DFT results

Cs2Ba3(P2O7)2 (P212121)
functional: HSEsol
calculated band gap: 6.62 eV